First-principles data

According to DFT (LDA), NbOIBr (P1) (remark: doubtful) has a cell volume V of 193.9 Å³ and a number of formula units Z of 2.
According to MACE-MPA-0 (machine-learned potential), magnesium beryllium oxide (MgBe3O4) (Cm) has a volume of the unit cell (16 atoms) of 133.7 Å³.
According to DFT-HSE06, Ag2Al2STeSe2 (C2) has a volume of the unit cell of 404.5 Å³, a number of formula units Z of 2 and a volume per atom of 25.28 Å³.
According to r²SCAN+rVV10, Ag2CdGeSe4 (P-42m) has a volume of the conventional unit cell (Z = 1) of 208.2 Å³.
At the DFT-r2SCAN level, intermetallic Ti3Nb13 (Amm2) shows a volume of the unit cell (32 atoms) of 571.5 Å³.
According to r²SCAN+rVV10, KTlCl2 (Fd-3m) has a cell volume V of 2003 Å³ and a number of formula units Z of 16.
At the DFT-PBEsol level, Na4I3F (Pm-3m) shows a unit cell volume (8 atoms) of 236.2 Å³ and a volume per atom of 29.53 Å³.
At the DFT-PBE level, indium aluminum phosphide (InAl2P3) (Cmc21) shows a unit cell volume (24 atoms) of 539.7 Å³.